* AgPdZr2F11 [C2/m, monoclinic], (11-1) slab, top layer PdF2, then F, from the bulk band edges: HSE surface electron affinity 4.85 eV
* cubic HfO2(111)/trigonal ZrS2(0001) junction: r²SCAN+rVV10 work of separation 0.47 J m-2, minimum interfacial distance 3.14 angstrom, interface dipole 0.69 eV
* Pd5Sn7 [I4mm, tetragonal]: r²SCAN Pd-4d N(EF) per eV per Pd atom 0.18, Sn-5s N(EF) per eV per Sn atom 0.092, Sn-5p N(EF) per eV per Sn atom 0.30
* In3AlP4 [P-43m]: HSE E_form -0.43 eV per atom
* Sr7TiN6 [Pbcn, orthorhombic]: r²SCAN shifted to the HSE06 gap refractive index na at 589 nm 2.58, refractive index for 589 nm light polarised parallel to the b-axis 2.55, refractive index along the c axis at 589 nm 2.61
* LaReIn5 [P4/mmm, tetragonal]: MACE-MPA-0 (machine-learned potential) volume 25.2 Å^3/atom
* LiCoUS3 [P2_1/m, monoclinic]: r²SCAN shifted to the HSE06 gap refractive index n for 589 nm light polarised at 38° to the c axis 2.80, n(589 nm) at 51° from the a axis 3.31, refractive index for 589 nm light polarised parallel to the b-axis 3.85
* C10H5ClO3 [P-1]: r²SCAN+rVV10 splitting of the top two valence bands 0.21 eV
* CsRbSnBrCl3I2 [C2, monoclinic]: HSE E_form -1.39 eV per atom
* In0.3125Al0.6875As0.5625P0.4375/In0.5Al0.5As0.1875P0.8125 heterojunction grown on GaAs(001): HSE06 + spin-orbit coupling conduction-band offset (In0.5Al0.5As0.1875P0.8125 minus In0.3125Al0.6875As0.5625P0.4375) 0.034 eV, valence-band offset (In0.3125Al0.6875As0.5625P0.4375 minus In0.5Al0.5As0.1875P0.8125) 0.142 eV, calculated energy gap of In0.3125Al0.6875As0.5625P0.4375 1.949 eV, calculated energy gap of In0.5Al0.5As0.1875P0.8125 2.126 eV
* ZnBeSi2N4 [I-4, tetragonal], p-type conduction: r²SCAN + spin-orbit coupling Seebeck coefficient (1e+18 cm⁻³ doping, 300 K) 697 uV/K, Seebeck coefficient (1e+19 cm⁻³ doping, 300 K) 499 uV/K, Seebeck coefficient (1e+20 cm⁻³ doping, 300 K) 305 uV/K, Seebeck coefficient (1e+21 cm⁻³ doping, 300 K) 150 uV/K
* MoReS3Se [P3m1, trigonal]: r²SCAN near-EF spin polarization 65.99 %, largest single-site spin moment (m_max) 0.779 μ_B
* Sr2Ge [Fm-3m, cubic], (111) slab: r²SCAN CH4 adsorption energy ΔE_ads in the molecular state from r2SCAN -0.13 eV
* SrPd2SnP [I4mm, tetragonal], (001)-plane biaxial strain: +1.2%: MACE-MPA-0 (machine-learned potential) strain energy 0.950 meV/atom, mean in-plane stress σ∥ (positive = tensile) 0.612 GPa
* FeP2 [I4/mcm, tetragonal]: PBEsol+DMFT highest long-lived on-site d-electron moment in the paramagnetic (PM) phase 0.128 μ_B, instantaneous d-shell moment (maximum over sites) 1.663 μ_B, effective mass enhancement 1.192
* Ba4PtO6 [R-3c], (11-20) surface, ending in 2 Ba over 2 O, from the bulk band edges: r²SCAN surface electron affinity 0.51 eV